Simulation summary

r2SCAN gives orthorhombic SrZn2Ti2O7 (space group Imm2, No. 44) (calculated at 600 K) a Λ_median of heat-carrying phonons of 11 nm, a median group speed of heat-conducting phonon modes of 3.5 km s⁻¹ and a thermal-conductivity-weighted median phonon lifetime of 3.5 ps.
r2SCAN+rVV10 gives Ba4CaSe5 (space group R-3m) (at 300 K) a Λ_median of heat-carrying phonons of 22 nm, a median group speed of heat-conducting phonon modes of 1.7 km s⁻¹ and a thermal-conductivity-weighted median phonon lifetime of 14 ps.